DFT results

Ga3Hg3I3SeTe2 in P31m, #157
functional: r2SCAN+D3(BJ)
volume of the conventional unit cell (12 atoms): 385.6 Å³
volume per atom: 32.13 Å³

SrAt2 in P-3m1
functional: rev-vdW-DF2
volume of the unit cell (3 atoms): 144.3 Å³

As7Ba2Br in P21/m, #11
functional: r²SCAN
cell volume V (Z = 2): 592.6 Å³

CaN2Ta in P63/mmc, #194
functional: r2SCAN+rVV10
unit-cell volume: 95.04 Å³
number of formula units Z: 2

B4Y in P4/mbm, #127
functional: r2SCAN+rVV10
unit cell volume: 201.8 Å³
number of atoms in the cell: 20

fcc Au
functional: TPSS
unit cell volume (4 atoms): 69.78 Å³

In2GaAl3Sb6 in Cm
functional: MACE-MPA-0 (machine-learned potential)
cell volume: 762.3 Å³
number of formula units Z: 2

Mo2BC in Cmcm
functional: r2SCAN+D3
unit cell volume (16 atoms): 163.5 Å³

InLu3N4 in C2/c, #15
functional: PET-MAD-S 1.6 (machine-learned potential)
conventional cell volume: 415.8 Å³
number of formula units Z: 4

Ba4Hf3O12Ti in Amm2, #38
functional: HSE06
unit-cell volume: 568.8 Å³
number of formula units Z: 2

GaN2Sc in P3m1, #156
functional: PBEsol
unit cell volume (4 atoms): 51.78 Å³

GeBi2S2Te2 in I-4m2
functional: PBE
unit cell volume (Z = 2): 406.0 Å³